First-principles data

| Crystal | Space group | Method | Unit cell volume (16 atoms) [Å³] | Volume per atom [Å³] |
|---|---|---|---|---|
| BaHSeBr | Cmc2_1 | PET-OMat-S (machine-learned potential) | 518.7 | 32.42 |